Simulation summary

YNbSn [P4/nmm] by r²SCAN -> unit cell volume 144.0 Å³, number of formula units Z 2
Y₂MgGeO₆ [P2₁/c, monoclinic] by HSEsol -> unit cell volume (Z = 2) 213.0 Å³
MgAuGa [F-43m, cubic] by LDA -> unit cell volume 228.4 Å³, number of formula units Z 4
Cs₃HBr₂ [P-6m2, hexagonal] by r²SCAN -> unit cell volume (6 atoms) 263.2 Å³, volume per atom 43.86 Å³
Sr₂Rh₃Ir [R-3m, rhombohedral] by r²SCAN -> unit cell volume (hexagonal axes) 342.0 Å³, number of atoms in the cell 18, volume per atom 19.00 Å³
CuAu₂TiSe₄ [P2₁/m, monoclinic] by r²SCAN+rVV10 -> unit cell volume (Z = 10) 1778 Å³, volume per atom 22.23 Å³
FeSc2Te4 [C2/m] by r²SCAN+rVV10 -> unit cell volume 374.4 Å³, number of atoms in the cell 14, volume per atom 26.74 Å³
W2ReS5Te [Cm] by HSE06+D3(BJ) -> unit cell volume (Z = 2) 321.5 Å³
Si₄GeC₃ [P-43m, cubic] by SevenNet-0 (machine-learned potential) -> unit cell volume 101.5 Å³, number of formula units Z 1
Co₃C₂ [P-3m1, trigonal] by r²SCAN -> unit cell volume 58.25 Å³, number of atoms in the cell 5, volume per atom 11.65 Å³
cubic perovskite CsCaBr3 [Pm-3m] by GGA-PBE -> unit cell volume 192.1 Å³, number of atoms in the cell 5
Hf₄GeSiC₂ [P-6m2, hexagonal] by r²SCAN -> unit cell volume 125.0 Å³, number of formula units Z 1